DFT results

At the PET-OMAD-S (machine-learned potential) level, tetragonal Ca₃Y [P4/mmm, No. 123] shows a unit cell volume of 149.6 Å³, a number of formula units Z of 1 and a volume per atom of 37.39 Å³.
According to PBEsol, cubic RhBiSe [P2₁3, No. 198] has a unit cell volume (12 atoms) of 247.6 Å³.
According to r²SCAN, hexagonal La₂Ni₂AsP [P6̄m2, No. 187] has a unit cell volume of 119.2 Å³, a number of formula units Z of 1 and a volume per atom of 19.86 Å³.
At the RPBE level, rock-salt ZnO shows a unit cell volume (8 atoms) of 84.19 Å³.
At the PET-OMAD-S (machine-learned potential) level, orthorhombic ZnSiN₂ shows a unit cell volume of 164.4 Å³ and a number of formula units Z of 4.
At the CHGNet 0.3.0+D3(BJ) (machine-learned potential) level, rhombohedral Ag₂ZrWO₆ [R3, No. 146] shows a unit cell volume (hexagonal axes, Z = 3) of 413.6 Å³.
According to r²SCAN, cubic YAg₆O₈Cl [Fm3̄m, No. 225] has a unit cell volume of 969.0 Å³, a number of formula units Z of 4 and a volume per atom of 15.14 Å³.
According to PBEsol, tetragonal Rb₂AgInBr₅Cl [I4mm, No. 107] has a unit cell volume (Z = 2) of 624.1 Å³ and a volume per atom of 31.20 Å³.
At the r²SCAN level, monoclinic Ba₂ScV₃O₁₁ [P2₁/c, No. 14] shows a unit cell volume of 1019 Å³, a number of formula units Z of 4 and a volume per atom of 14.99 Å³.
According to AM05, rhombohedral Co₃Pb₂S₂ [R3̄m, No. 166] has a unit cell volume (hexagonal axes, Z = 3) of 343.2 Å³.
At the MACE-MPA-0 (machine-learned potential) level, Ba2TbNbO6 [I4/m] shows a unit cell volume of 313.7 Å³ and a number of formula units Z of 2.
At the SevenNet-0 (machine-learned potential) level, orthorhombic BiOBr [Pnma, No. 62] shows a unit cell volume of 274.9 Å³ and a number of atoms in the cell of 12.
According to MACE-MPA-0 (machine-learned potential), orthorhombic NbGa [Cmcm, No. 63] has a unit cell volume (Z = 4) of 130.8 Å³.
According to LDA, orthorhombic FePb₂ [Fmmm, No. 69] has a unit cell volume of 484.4 Å³, a number of atoms in the cell of 24 and a volume per atom of 20.18 Å³.
At the r²SCAN level, tetragonal Au₈Sn [I4/mmm, No. 139] shows a unit cell volume (18 atoms) of 326.3 Å³.
At the PBEsol level, InS [Pnnm] (remark: doubtful: it relaxed to a cell whose proportions differ from the given one's by over 8%) shows a unit cell volume (8 atoms) of 183.5 Å³ and a volume per atom of 22.94 Å³.
At the r2SCAN+U+rVV10 level, monoclinic CsTl₂MnBr₆ [P2₁/c, No. 14] shows a unit cell volume of 688.2 Å³ and a number of atoms in the cell of 20.
According to r²SCAN, orthorhombic NbO₂F [P2₁2₁2₁, No. 19] has a unit cell volume of 207.0 Å³ and a number of atoms in the cell of 16.
At the PET-OMAD-S+D3(BJ) (machine-learned potential) level, β-GaSe [P63/mmc] shows a unit cell volume of 183.5 Å³ and a number of formula units Z of 4.
According to HSE06, tetragonal SrFeIrP₂ [I4̄m2, No. 119] has a unit cell volume (Z = 2) of 174.3 Å³.
According to r2SCAN+rVV10, orthorhombic Cs₂SrICl₃ [Pnma, No. 62] has a unit cell volume of 1144 Å³, a number of atoms in the cell of 28 and a volume per atom of 40.86 Å³.
At the r²SCAN level, monoclinic BaIn₂O₄ [P2₁/c, No. 14] shows a unit cell volume (56 atoms) of 828.8 Å³ and a volume per atom of 14.80 Å³.
At the r2SCAN+rVV10 level, Cs2SiAsP [C2/m] shows a unit cell volume of 670.6 Å³ and a number of formula units Z of 4.
According to HSE06, MgLa2GeO6 [R-3] has a unit cell volume (hexagonal axes, 30 atoms) of 349.9 Å³.